Sr2CuCrO3S in P4/nmm | DFT (r2SCAN) (remark: without LO-TO splitting) | maximum zone-center phonon frequency (no LO-TO splitting) 661 cm-1